Simulation summary

| Crystal | Symmetry | Functional | Remark | Result |
|---|---|---|---|---|
| AgBi₃O₆(1 1 1) | P2₁/c, #14 | r2SCAN | - | surface energy 0.61 J/m2 |
| β-Al₁.₂₅In₀.₂₅Ga₀.₅O₃/β-AlGaO₃ interface on a (001) β-Ga₂O₃ substrate | - | a dielectric-dependent hybrid + SOC | this method failed a lab check: barrier for holes | hole barrier from the first layer into the second -0.105 eV |
| P-3m1 ZrSe2(0001) on R-3c InF3(0001) | - | r2SCAN+rVV10 | - | work of separation 0.267 J/m²; shortest distance across 2.88 Å; interface dipole -0.386 eV |
| SrMgNiGa | R3m, #160 | PBEsol | - | volume 22.7 Å³/atom |
| Y₆Se₅S | C2/m, #12 | r2SCAN | - | bulk modulus 80 GPa |
| BaTeF | C2/m, #12 | r2SCAN+rVV10 | - | bulk over shear modulus 1.94; longitudinal sound speed 3.43 km/s; transverse sound speed 1.89 km/s; mean sound speed 2.11 km/s; Debye temperature 208 K; minimum lattice thermal conductivity 0.44 W/(m K) |
| LiCuPuSe₃ | Cmcm, #63 | r2SCAN | - | quadrupole coupling size (Cu) 1.14 MHz; highest NQR line (Cu) 0.577 MHz |
| Y3Mg3PdGe2 | P-62m | r2SCAN | - | shear modulus 52.8 GPa; Young's modulus 128 GPa; Poisson ratio 0.22; density 5.02 g/cm³; hydrostatic bulk modulus 75.6 GPa; universal anisotropy index 0.42 |